DFT results

PBE gives tetragonal BaAl2 (space group I4_1/amd, no. 141) a magnetic moment per formula unit of 0.00 μB.